Compound & Symmetry & System & Functional & Result & lab value \\
\hline
hexagonal KSr$_2$Cu$_2$ & P$\bar{6}$m2, No. 187 & - & DFT (PBEsol) & e-ph-limited resistivity at 300 K, minimised over current direction 9.04 μΩ-cm; ratio of the resistivity along the least conductive direction to that along the most conductive 1.09; phonon-limited electrical resistivity at 77 K from the Ziman formula 1.85 μΩ-cm; temperature coefficient of the phonon-limited resistivity at 300 K 0.35 % per K; Drude scattering time τ at 300 K 36.7 fs; ħω_p (PBEsol) 3.78 eV & - \\
Mg3N & P6322 & - & MACE-MPA-0 (machine-learned potential) & average volume per atom 15.6 A^3/atom & - \\
hexagonal sodium phosphide & - & +1% equibiaxial strain in (0001) & PET-MAD-S 1.6 (machine-learned potential) & strain energy per atom 1.045 meV atom⁻¹; average of the two in-plane principal stresses (tension taken as positive) 0.709 GPa & - \\
tetragonal Zr$_2$TcAg & P4/mmm, No. 123 & - & DFT (PBE) & formation energy -0.27 eV per atom & - \\
hexagonal zinc sulphide & - & (11$\bar{2}$0) surface, 5.8-Å-thick slab & DFT (PBE) & computed band gap 2.72 eV & bulk ZnS (2H, P63mc): band gap = 3.91 eV (2 K, gap at Gamma) \\
Mg6HfAlB4 & P-6m2 & - & DFT (r2SCAN) & average volume per atom 15.5 A^3/atom & - \\
rhombohedral Ba$_2$Hg$_4$CdIn & R$\bar{3}$m, No. 166 & - & DFT (r2SCAN) & ρ 9.26 g/cm³; signed distance to the hull of all other phases (positive above) 44 meV atom⁻¹; crystal binding energy relative to isolated atoms 1.62 eV per atom; DOS at E$_F$ 0.56 per eV per atom & - \\
cubic NiRu$_2$Al & F$\bar{4}$3m, No. 216 & - & PET-OMat-S (machine-learned potential) & frequency of the lowest Γ-point optical mode (negative values denote imaginary frequencies) 129.9 cm-1 & - \\
orthorhombic osmium diboride & Pmmn, No. 59 & ε$_{biax}$ = +2.4% in the (010) plane, all other strains zero & DFT (PBEsol) & density of states within about 0.2 eV of the Fermi energy 0.217 states/eV per atom; Drude plasma energy ħω_p averaged over directions 4.428 eV; ρ$_{0λ}$ averaged over transport directions 15.35 10⁻¹⁶ Ω m²; strain energy per atom 24.85 meV atom⁻¹; average of the two in-plane principal stresses (tension taken as positive) 17.23 GPa & - \\
zincblende aluminum nitride & - & -1% equibiaxial strain in (111) & WC & hole conductivity effective mass (directional harmonic mean) 0.656 m_e & - \\
trigonal Ti$_3$As$_4$Se$_2$S$_4$ & P$\bar{3}$m1, No. 164 & - & DFT (r2SCAN) & magnetization M 0.00 μB/atom & - \\
Li2BaMg & Fm-3m & - & DFT (r2SCAN) & average volume per atom 32.1 A^3/atom & - \\